{"formula": "K2ZrTaS6", "sg": "Fm-3m", "xc": "MACE-MPA-0 (machine-learned potential)", "unit cell volume [Å³]": 989.2, "number of formula units Z": 4}
{"formula": "SnS₂", "sg": "P4₂/nmc", "xc": "PET-OMat-S+D3(BJ) (machine-learned potential)", "unit cell volume (Z = 2) [Å³]": 151.4}